Simulation summary

| Crystal | Space group | Theory | Remark | Result |
|---|---|---|---|---|
| C15 ZrZn$_{2}$ | Fd$\bar{3}$m | vdW-DF-cx | - | conventional cell volume 389.3 Å³; number of atoms in the cell 24 |
| SrMgZnGa$_{2}$ | I$\bar{4}$m2 | PET-MAD-S 1.6 (machine-learned potential) | - | volume of the conventional unit cell 219.1 Å³; number of formula units Z 2 |
| CaLaAg$_{2}$As$_{2}$ | P$\bar{3}$m1 | optB88-vdW | - | volume of the unit cell 139.4 Å³; number of atoms in the cell 6 |
| γ-Fe2SiO4 | Fd-3m | r²SCAN+U | - | unit cell volume (Z = 8) 561.7 Å³ |
| Ni$_{3}$Ga$_{4}$ | C2/m | vdW-DF-C09 | - | volume of the unit cell (Z = 2) 199.9 Å³; volume per atom 14.28 Å³ |
| Bi$_{4}$S$_{3}$SeTe$_{2}$ | R3m | PET-MAD-S 1.6+D3(BJ) (machine-learned potential) | - | volume of the conventional unit cell (hexagonal axes) 875.2 Å³; number of atoms in the cell 30 |
| HgZn$_{2}$Cd$_{2}$STe$_{4}$ | C2 | GAM | - | conventional cell volume 661.0 Å³; number of formula units Z 2 |
| Li4IrO4 | C2/m | r2SCAN meta-GGA | not the ground state | unit cell volume (Z = 2) 217.6 Å³ |
| RuCo$_{2}$Ni$_{2}$RhAl$_{6}$ | Pmm2 | r2SCAN meta-GGA | - | cell volume 146.4 Å³; number of atoms in the cell 12 |
| NaFeO$_{6}$Cl | P312 | HSE06 hybrid DFT | - | cell volume (Z = 1) 97.67 Å³; volume per atom 10.85 Å³ |
| BaMgBiF | P4/nmm | r2SCAN meta-GGA | - | conventional cell volume 214.6 Å³; number of atoms in the cell 8 |
| rhombohedral MgVReO7 | R3 | r2SCAN meta-GGA | - | volume of the conventional unit cell (hexagonal axes, 30 atoms) 549.9 Å³ |
| InTaF$_{6}$ | R$\bar{3}$m | DFT-LDA | - | unit cell volume (hexagonal axes) 354.8 Å³; number of formula units Z 3 |
| TiNbSi4 | F222 | PET-OMAD-S (machine-learned potential) | - | volume of the unit cell 339.1 Å³; number of formula units Z 4 |
| V$_{4}$InAlC$_{2}$ | P$\bar{6}$m2 | DFT (PBEsol) | - | volume of the conventional unit cell 98.83 Å³; number of formula units Z 1; volume per atom 12.35 Å³ |
| In$_{2}$GaP$_{3}$ | P3m1 | PET-OMAD-S (machine-learned potential) | - | volume of the unit cell 141.9 Å³; number of formula units Z 1; volume per atom 23.65 Å³ |